Calculations on cubic Bi₃Sn (space group Im3̄m, No. 229) with r²SCAN+rVV10 yield a volume of the unit cell of 259.4 Å³ and a number of formula units Z of 2.
With DFT (PBEsol), we obtain for tetragonal CoGeV (space group P4/nmm, No. 129) a volume of the unit cell (Z = 2) of 84.73 Å³.
Calculations on tetragonal Bi₂GeIn₄S (space group I4̄2m, No. 121) with HSE06 hybrid DFT yield a volume of the unit cell of 527.5 Å³ and a number of atoms in the cell of 16.
Calculations on tetragonal Cr₅Ga₂Ti (space group P4̄m2, No. 115) with OFR2 yield a volume of the unit cell (8 atoms) of 97.56 Å³ and a volume per atom of 12.20 Å³.
With DFT (PBE), we obtain for trigonal Ga₂InN₂Sb (space group P3m1, No. 156) a volume of the unit cell of 105.9 Å³, a number of atoms in the cell of 6 and a volume per atom of 17.65 Å³.
Calculations on triclinic AuClS (space group P1̄, No. 2) with rVV10 yield a volume of the unit cell (6 atoms) of 146.3 Å³ and a volume per atom of 24.38 Å³.
With HSE06 hybrid DFT, we obtain for orthorhombic Ca₂GeSiSr₂ (space group Imma, No. 74) a volume of the unit cell of 761.3 Å³ and a number of formula units Z of 4.
Calculations on monoclinic Al₆Mo₂ScTi₇ (space group C2, No. 5) with HSE06 hybrid DFT yield a volume of the unit cell (32 atoms) of 516.6 Å³.
Calculations on cubic CuMo₃ (space group Pm3̄m, No. 221) with PET-OMat-S (machine-learned potential) yield a volume of the unit cell of 59.16 Å³ and a number of formula units Z of 1.
With r2SCAN meta-GGA, we obtain for triclinic MoO₇W₂ (space group P1, No. 1) a volume of the unit cell (Z = 2) of 230.4 Å³.
Calculations on orthorhombic Cs₂Pt₃Se₄ (space group Fmmm, No. 69) with MACE-MPA-0 (machine-learned potential) yield a volume of the unit cell (Z = 4) of 1126 Å³.
Calculations on Ir2Co (space group C2/m) with DFT (PBEsol) yield a volume of the unit cell (Z = 4) of 155.4 Å³ and a volume per atom of 12.95 Å³.
Calculations on Ir2RhCo3 (space group P3m1) with MACE-MPA-0 (machine-learned potential) yield a volume of the unit cell of 77.98 Å³ and a number of formula units Z of 1.
With SevenNet-l3i5 (machine-learned potential), we obtain for tetragonal As₄BeGeMnSi (space group I4̄, No. 82) a volume of the unit cell of 351.8 Å³, a number of atoms in the cell of 16 and a volume per atom of 21.98 Å³.
Calculations on tetragonal BaN₂Nb₄O₃ (space group I4/mmm, No. 139) with r2SCAN meta-GGA yield a volume of the unit cell (Z = 4) of 554.8 Å³.
Calculations on trigonal MgPbTe₄Zn₂ (space group P3m1, No. 156) with r2SCAN meta-GGA yield a volume of the unit cell (8 atoms) of 270.5 Å³.